Simulation summary

compound & symmetry & case & method & remark & result \\
\hline
PX-phase PTO & - & lead antisite on the titanium site & r²SCAN with HSE06 band edges & further charges may be stable & emission width at 300 K (hole capture at charge -2) 0.57 eV \\
Rb2S2 & P-62m & P on S's site, site 4h at 1/3 2/3 0.18 & r²SCAN+rVV10 with HSE06 band edges & - & emission width at 300 K (hole capture at charge -1) 0.45 eV \\
Mg2SiSe4 & Pnma & Li on Mg's site, site 4c at 0.23 0.25 0.49 & r²SCAN with HSE06 band edges & further charges may be stable & emission width at 300 K (electron capture at charge 0) 0.40 eV \\
Sr3SbBO3 & P63/mmc & Sb vacancy & r²SCAN with HSE06 band edges & - & emission width at 300 K (electron capture at charge +2) 0.40 eV \\
ferroelectric barium aluminate & - & substitutional nitrogen on the oxygen site, site 6c at 0.18 0.68 0.74 & r²SCAN with HSE06 band edges & further charges may be stable & emission width at 300 K (hole capture at charge -1) 0.68 eV \\
rutile titanium dioxide & - & substitutional arsenic on the oxygen site & r²SCAN with HSE06 band edges & further charges may be stable & emission width at 300 K (hole capture at charge -1) 0.56 eV \\
ordered In₀.₅Al₀.₅N & Pna2₁ & nitrogen antisite on the indium site & r²SCAN with HSE06 band edges & - & emission width at 300 K (hole capture at charge +1) 0.50 eV \\
Ba2ZrTiO6 & Fm-3m & Al on Ti's site & r²SCAN with HSE06 band edges & - & emission width at 300 K (electron capture at charge 0) 0.62 eV \\
SrTiN₂ & P4/nmm & nitrogen vacancy defect, site 2a at 0.75 0.25 0 & r²SCAN with HSE06 band edges & - & emission width at 300 K (hole capture at charge +1) 0.39 eV \\
strontium hafnate & Pnma & substitutional niobium on the hafnium site & hybrid DFT (HSE06) & - & emission width at 300 K (hole capture at charge 0) 0.72 eV \\
pyrite-type magnesium ditelluride & Pa3̄ & substitutional selenium on the tellurium site & r²SCAN+rVV10 with HSE06 band edges & - & emission width at 300 K (hole capture at charge -1) 0.43 eV \\
ferroelectric LiNbO3 & R3c & W on Nb's site & r²SCAN with HSE06 band edges & - & emission width at 300 K (hole capture at charge 0) 0.52 eV \\
RbI3 & Pnma & Se on I's site, site 4c at 0.13 0.25 0.54 & r²SCAN+rVV10 with HSE06 band edges & - & emission width at 300 K (electron capture at charge 0) 0.43 eV \\
Ba₂AlSbSe₅ & Cmc2₁ & selenium vacancy defect, site 4a at 0 0.29 0.01 & r²SCAN+rVV10 with HSE06 band edges & further charges may be stable & emission width at 300 K (electron capture at charge +1) 0.41 eV \\
chalcopyrite zinc tin phosphide & I4̄2d & phosphorus antisite on the tin site & r²SCAN with HSE06 band edges & - & emission width at 300 K (hole capture at charge 0) 0.27 eV \\
AgBi₃O₂(PO₄)₂ & P1 & oxygen vacancy defect, site 1a at 0.82 0.35 0.01 & r²SCAN with HSE06 band edges & further charges may be stable & emission width at 300 K (electron capture at charge +1) 0.56 eV \\
Sr₆Y₂Al₄O₁₅ & C2 & substitutional magnesium on the aluminum site, site 4c at 0.19 0.05 0.76 & r²SCAN with HSE06 band edges & - & emission width at 300 K (electron capture at charge 0) 0.75 eV \\
chalcostibite copper antimony disulfide & - & antimony self-interstitial & r²SCAN+rVV10 with HSE06 band edges & further charges may be stable & emission width at 300 K (hole capture at charge -1) 0.25 eV \\
K₄Er₃ScO₈ & R3̄m & substitutional zirconium on the erbium site & r²SCAN with HSE06 band edges & further charges may be stable & emission width at 300 K (hole capture at charge 0) 0.67 eV \\
chalcopyrite copper aluminum ditelluride & - & copper self-interstitial & r²SCAN+rVV10 with HSE06 band edges & - & emission width at 300 K (hole capture at charge 0) 0.32 eV \\
n = 2 Ruddlesden–Popper Sr₃Ti₂O₇ & - & substitutional aluminum on the titanium site & r²SCAN with HSE06 band edges & - & emission width at 300 K (electron capture at charge 0) 0.66 eV \\
monoclinic Ga2S3 & Cc & Sn on Ga's site, site 4a at 0 0.07 0 & r²SCAN with HSE06 band edges & - & emission width at 300 K (hole capture at charge 0) 0.48 eV \\
scheelite-type calcium molybdate & - & substitutional nitrogen on the oxygen site & hybrid DFT (HSE06) & further charges may be stable & emission width at 300 K (electron capture at charge 0) 0.75 eV \\
Sr2MgMoO6 & I4/m & Mn on Mg's site & r²SCAN with HSE06 band edges & - & emission width at 300 K (electron capture at charge +3) 0.44 eV \\